## Re2NaO2F6 (space group C2/m, #12)
r2SCAN meta-GGA results
fraction of incident sunlight absorbed by an opaque specimen: 57 %
spectral width of the hyperbolic regime: 3.13 eV
avg. Im ε_inter for λ from 800 to 2500 nm: 0.50

## tantalum trialuminide (space group Pmmn, #59)
r2SCAN meta-GGA results
fraction of incident sunlight absorbed by an opaque specimen: 46 %
visible light transmittance of a 10 nm film: 14 %
spectral width of the hyperbolic regime: 0.00 eV
avg. Im ε_inter for λ from 800 to 2500 nm: 22

## YAgPd6O8 (space group Pm-3)
r2SCAN meta-GGA results
fraction of incident sunlight absorbed by an opaque specimen: 62 %
visible light transmittance of a 10 nm film: 44 %
avg. Im ε_inter for λ from 800 to 2500 nm: 9.9

## zinc tin antimonide (space group P-4m2, #115)
r²SCAN+rVV10 results
fraction of incident sunlight absorbed by an opaque specimen: 58 %
visible light transmittance of a 10 nm film: 34 %
spectral width of the hyperbolic regime: 0.00 eV
avg. Im ε_inter for λ from 800 to 2500 nm: 6.2